First-principles data

At the HSE level, Au4Al2Sn3BiSb2 (I-42m, #121) shows a unit cell volume of 585.1 Å³ and a number of atoms in the cell of 24.

At the r²SCAN+U level, titanium(III) oxide (Ti2O3) (Ibca, #73) shows a unit cell volume (80 atoms) of 884.0 Å³.

At the r²SCAN+rVV10 level, MgInAlS4 (Imma, #74) shows a unit cell volume (28 atoms) of 564.8 Å³.

At the r²SCAN level, WAl3 (C2/m) shows a unit cell volume of 365.8 Å³ and a number of atoms in the cell of 24.

At the GGA-PBEsol level, Pb4SnSe3Te2 (R-3m, #166) shows a unit cell volume (hexagonal axes) of 896.1 Å³ and a number of atoms in the cell of 30.

According to AM05, Au2AlBSe4 (I-4, #82) has a unit cell volume of 350.7 Å³, a number of formula units Z of 2 and a volume per atom of 21.92 Å³.

At the r²SCAN level, Na2B3C3 (P-62m, #189) shows a unit cell volume (Z = 1) of 83.76 Å³ and a volume per atom of 10.47 Å³.

According to PET-OMAD-S (machine-learned potential), Ga6P3SbAs2 (C2) has a unit cell volume (Z = 2) of 532.9 Å³ and a volume per atom of 22.20 Å³.

According to r²SCAN, Cs3KHf2O6 (Pmc21, #26) has a unit cell volume of 495.8 Å³ and a number of formula units Z of 2.

At the r²SCAN level, AgSc(TeO3)2 (P-3, #147) shows a unit cell volume (Z = 1) of 176.0 Å³.

According to r²SCAN, Ti5TaSb2 (P-4m2, #115) has a unit cell volume (Z = 1) of 142.0 Å³ and a volume per atom of 17.76 Å³.

According to GGA-PBEsol, KZn4(BO3)3 (P2/c, #13) has a unit cell volume of 433.2 Å³ and a number of formula units Z of 2.

At the r²SCAN+rVV10 level, C18H24CuN2O12 (P-1) shows a unit cell volume (Z = 1) of 496.5 Å³.

At the r²SCAN level, In6Sb3Te2Se (C2/m, #12) shows a unit cell volume of 676.3 Å³, a number of atoms in the cell of 24 and a volume per atom of 28.18 Å³.

According to r²SCAN+rVV10, AlC3N3Cl6 (P-1, #2) has a unit cell volume (Z = 4) of 1042 Å³.

According to GGA-PBEsol, potassium tetrafluoropalladate(II) (K2PdF4) (I4/mmm, #139) has a unit cell volume of 236.5 Å³, a number of formula units Z of 2 and a volume per atom of 16.89 Å³.